Computed values

r²SCAN gives EuInPt<sub>2</sub>Si (space group P4/nmm) a nearest-neighbour bond length d(Pt–Si) of 2.35 angstrom, a nearest-neighbour bond length d(Pt–In) of 2.80 angstrom and a nearest-neighbour bond length d(Eu–Pt) of 3.23 angstrom.
r²SCAN predicts that Al<sub>2</sub>CuMo (space group P4/mmm) has a formation energy from the elements of -0.13 eV/atom.
r2SCAN+rVV10 shifted to the HSE06 gap predicts that AgGeH2F8 (space group P-1) has a refractive index at 589 nm for light polarized at 49° to a of 1.44, a RI at 589 nm (vibration direction 35° from b) of 1.55 and a refractive index n for 589 nm light polarised at 28° to the c axis of 1.66.
r²SCAN predicts that Na3PaSn2S6 (space group C2/m) has a r2SCAN-calculated gap in the absence of spin-orbit effects of 1.23 eV.